- ordered Mg0.5Zn0.5O (space group R-3m): r²SCAN vibrational entropy (50 K) 1.2 J/(mol K), vibrational entropy (100 K) 6.8 J/(mol K), vibrational entropy (200 K) 22.4 J/(mol K), vibrational entropy (298 K) 36.6 J/(mol K), vibrational entropy (600 K) 67.2 J/(mol K), vibrational entropy (1000 K) 91.8 J/(mol K)
- Ti5In4, (110) thin film, around 7 Å in thickness: PBEsol+DMFT electronic heat capacity coefficient γ 36.612 mJ/(mol K²)
- YbNiIr (space group Imma): r²SCAN energy above hull 0.0 meV/atom, cohesive energy 5.19 eV/atom, states at Fermi level 1.81 per eV per atom, unenhanced Sommerfeld coefficient 12.81 mJ/(mol K²), density 14.61 g/cm³, formation energy with spin-orbit coupling -0.625 eV/atom
- Sc4IrGe8 (space group Pmm2): r²SCAN energy above hull 109 meV/atom, cohesive energy 4.72 eV/atom, states at Fermi level 0.36 per eV per atom, unenhanced Sommerfeld coefficient 11.2 mJ/(mol K²), density 6.64 g/cm³, formation energy with spin-orbit coupling -0.541 eV/atom
- BaMg11Pd (space group C2/m): r²SCAN energy above hull 34 meV/atom, cohesive energy 2.06 eV/atom, states at Fermi level 0.52 per eV per atom, unenhanced Sommerfeld coefficient 15.9 mJ/(mol K²), density 2.72 g/cm³
- V6W5Ge (space group Immm): r²SCAN energy above hull 72 meV/atom, cohesive energy 6.10 eV/atom, states at Fermi level 0.64 per eV per atom, unenhanced Sommerfeld coefficient 18.1 mJ/(mol K²), density 12.52 g/cm³, formation energy with spin-orbit coupling -0.110 eV/atom
- TbPd2Si2 (space group I4/mmm): r²SCAN energy above hull 0.0 meV/atom, states at Fermi level 0.42 per eV per atom, unenhanced Sommerfeld coefficient 4.90 mJ/(mol K²), density 8.37 g/cm³
- UNp2F11 (space group Ibam): r²SCAN+U energy above hull 66 meV/atom, states at Fermi level 0.37 per eV per atom, unenhanced Sommerfeld coefficient 12.2 mJ/(mol K²), density 6.13 g/cm³, states at Fermi level with spin-orbit coupling 0.39 per eV per atom
- glassy Si0.75Y0.25OxNy (N/(N+O) = 0.4): r²SCAN+rVV10 (remark: a learned potential made the glass) vibrational entropy at 300 K 1.71 k_B per atom, zero-point energy 97.1 meV/atom
- KAu5 (space group P6/mmm): r²SCAN, harmonic, at constant volume harmonic heat capacity at 298 K by r2SCAN 146.4 J/(mol K)
- Ti4MoPt (space group P4/mmm): PBEsol+DMFT electronic heat capacity coefficient γ 20.232 mJ/(mol K²)
- RbKPS4 (space group P2_1/m): r²SCAN+rVV10 energy above hull 102 meV/atom, cohesive energy 3.40 eV/atom, states at Fermi level 0.07 per eV per atom, unenhanced Sommerfeld coefficient 1.12 mJ/(mol K²), density 2.21 g/cm³
- CrPd15In4 (space group P4/mmm): r²SCAN energy above hull 23 meV/atom, cohesive energy 4.14 eV/atom, states at Fermi level 0.74 per eV per atom, unenhanced Sommerfeld coefficient 34.6 mJ/(mol K²), density 11.13 g/cm³
- La3YSn12 (space group P4/mmm): r²SCAN energy above hull 20 meV/atom, cohesive energy 3.96 eV/atom, states at Fermi level 0.64 per eV per atom, unenhanced Sommerfeld coefficient 24.2 mJ/(mol K²), density 7.37 g/cm³, formation energy with spin-orbit coupling -0.521 eV/atom
- Y4MgRh (space group F-43m): r²SCAN energy above hull 0.0 meV/atom, cohesive energy 4.34 eV/atom, states at Fermi level 0.87 per eV per atom, unenhanced Sommerfeld coefficient 12.30 mJ/(mol K²), density 4.89 g/cm³
- Ti3AgC (space group Pm-3m): r²SCAN energy above hull 35 meV/atom, cohesive energy 5.35 eV/atom, states at Fermi level 0.45 per eV per atom, unenhanced Sommerfeld coefficient 5.30 mJ/(mol K²), density 5.97 g/cm³
- Ca2RhIr3Sn4 (space group P-4m2): r²SCAN energy above hull 21 meV/atom, cohesive energy 4.95 eV/atom, states at Fermi level 0.46 per eV per atom, unenhanced Sommerfeld coefficient 10.7 mJ/(mol K²), density 9.56 g/cm³, formation energy with spin-orbit coupling -0.535 eV/atom
- ZnIn2Se4 (space group P-42m): r²SCAN+rVV10 isochoric heat capacity (50 K) 67.9 J/(mol K), isochoric heat capacity (100 K) 122.5 J/(mol K), isochoric heat capacity (200 K) 158.2 J/(mol K), isochoric heat capacity (298 K) 166.6 J/(mol K), isochoric heat capacity (600 K) 172.9 J/(mol K), isochoric heat capacity (1000 K) 173.6 J/(mol K)
- Ba2SrUO6 (space group P2_1/c): r²SCAN isochoric heat capacity (50 K) 61 J/(mol K), isochoric heat capacity (100 K) 122 J/(mol K), isochoric heat capacity (200 K) 187 J/(mol K), isochoric heat capacity (298 K) 214 J/(mol K), isochoric heat capacity (600 K) 239 J/(mol K), isochoric heat capacity (1000 K) 246 J/(mol K)
- SrVCoP2 (space group I-4m2): PBEsol+DMFT electronic heat capacity coefficient γ 19.520 mJ/(mol K²)
- La2IrRhAu (space group Pm): PBEsol+DMFT electronic heat capacity coefficient γ 6.985 mJ/(mol K²)
- Gd2MoO6 (space group I4_1/acd): r²SCAN vibrational entropy (50 K) 18.0 J/(mol K), vibrational entropy (100 K) 57.6 J/(mol K), vibrational entropy (200 K) 135.9 J/(mol K), vibrational entropy (298 K) 198.9 J/(mol K), vibrational entropy (600 K) 333.9 J/(mol K), vibrational entropy (1000 K) 442.8 J/(mol K)
- Gd2ZnO4 (space group C2/m): r²SCAN vibrational entropy (50 K) 17.5 J/(mol K), vibrational entropy (100 K) 52.5 J/(mol K), vibrational entropy (200 K) 119.0 J/(mol K), vibrational entropy (298 K) 172.2 J/(mol K), vibrational entropy (600 K) 282.1 J/(mol K), vibrational entropy (1000 K) 368.2 J/(mol K)
- Ti2Co2NiCuIn2 (space group P-4m2), double counting: fixed, bands: r2scan, kelvin: 600: r²SCAN+DMFT at 600 K with a fixed double counting magnetic ions' share of the states at the poorer edge of the gap by DMFT, taken as 0 if there is no gap or a wide band sets it 0.00 %, electronic heat capacity coefficient by DMFT 32.8 mJ/(mol K²)